Computed values

The (100) surface of KGa3 (space group I-4m2) was studied in r²SCAN, where its surface energy equals 0.58 J/m2.

Within HSE06, the O–O complex (Oᵢ–Oᵢ) in C-type yttrium oxide (remark: O_i–O_i(-4) is lower with its parts further apart) is found to have a transition level above valence band (-2/-4) of 2.87 eV and a transition level below conduction band (-2/-4) of 2.79 eV.

Within r²SCAN, the strontium nickel oxide Sr₃Ni₂O₅ (space group Immm, No. 71) is found to have a magnetic moment of 0.08 μB/atom.

Within r2SCAN + SOC, Ca2AsP (space group P-6m2) is found to have a valence spin splitting of 0.00 meV and a conduction spin splitting of 0.00 meV.